First-principles data

| compound | symmetry | method | cell volume V (Z = 4) [Å³] |
|---|---|---|---|
| BiGeSe | C2/m | r²SCAN+D3(BJ) | 355.7 |